Crystal & Symmetry & System & Method & Result & experiment \\
\hline
SrLaBi & P4/nmm, tetragonal & - & r²SCAN+rVV10 & μ$_{0M}$ 0.009 T & - \\
body-centered tetragonal ZnO & - & - & r²SCAN & elastic shear modulus 34 GPa; Young's modulus 95 GPa & ZnO (P63mc): shear modulus 47 GPa, Young's modulus 123 GPa (298 K, isotropic average from single-crystal elastic constants) \\
BN & F-43m & +3.6% shear strain between [110] and [001] & HSE06+BSE & median energy of optical excitations 11.39 eV & - \\
La$_{3}$Cu$_{2}$Sn$_{3}$ & Cmcm, orthorhombic & - & r²SCAN & net magnetic moment μ 0.00 Bohr magnetons per atom & - \\